Simulation summary

formula	space group	functional	result
tetragonal ZrGeO4 (zirconium germanate)	I41/amd	r2SCAN	unit cell volume (24 atoms) 282.7 Å³; volume per atom 11.78 Å³
hexagonal Mo2CSi	P63/mmc	r2SCAN	unit cell volume (8 atoms) 102.5 Å³
tetragonal In3Se4	I-42m	r2SCAN+rVV10	unit cell volume 427.1 Å³; number of atoms in the cell 14
tetragonal Lu3ScIn4	I4/mmm	r2SCAN+SOC	unit cell volume (Z = 2) 382.9 Å³
Li2SbNbO6	R-3	PBEsol	unit cell volume (hexagonal axes) 316.0 Å³; number of formula units Z 3
Hg4Zn2SeTe5	Cm	HISS	unit cell volume (Z = 2) 755.0 Å³
rock-salt CdTe	Fm-3m	r2SCAN	unit cell volume (8 atoms) 225.2 Å³; volume per atom 28.15 Å³
monoclinic La2Be2SiO7	C2/c	r2SCAN	unit cell volume (Z = 4) 551.0 Å³